DFT results

Q: What does HSE06 give for Ga5NiSc (P4/mmm)?
A: The average DOS within approximately ±0.2 eV of the Fermi level is 0.331 states/eV per atom.

Task: estimate the r2SCAN result for HgBaAsH (P4/nmm).
Answer: average DOS within approximately ±0.2 eV of the Fermi level 0.099 states/eV per atom

Task: estimate the LDA (VWN) result for hcp Ru.
Answer: average DOS within approximately ±0.2 eV of the Fermi level 0.790 states/eV per atom and mean carrier speed at the Fermi energy 6.807 10⁵ m/s

Q: What does r2SCAN+SOC give for TiTa2WN4 (P3m1)?
A: The average DOS within approximately ±0.2 eV of the Fermi level is 0.247 states/eV per atom.

Q: What does r2SCAN give for SnNi3 (Pmmn)?
A: The average DOS within approximately ±0.2 eV of the Fermi level is 0.618 states/eV per atom.

Q: What does PBEsol give for Pt7Mn3 (C2/m) (under uniaxial strain of -3% in the [010] direction)?
A: The average DOS within approximately ±0.2 eV of the Fermi level is 0.851 states/eV per atom, the spin polarisation near the Fermi level is 35.91 %, the max. atomic spin moment ms is 3.702 μ_B, the elastic strain energy is 6.592 meV/atom and the longitudinal stress in uniaxial tension (+) or compression (−) is -4.740 GPa.

Task: estimate the PBEsol result for GeSi8C (R3m) (biaxially strained by +1.5% in the (10-10) plane).
Answer: average DOS within approximately ±0.2 eV of the Fermi level 0.088 states/eV per atom, elastic strain energy 5.184 meV/atom and average in-plane normal stress (+ tensile, − compressive) 2.987 GPa

Task: estimate the HSE06 result for AlPtNiMn (F-43m) (remark: doubtful: the run may have ended in a false, metastable or unconverged electronic or spin state).
Answer: average DOS within approximately ±0.2 eV of the Fermi level 0.404 states/eV per atom, spin polarisation near the Fermi level -42.64 % and max. atomic spin moment ms 4.263 μ_B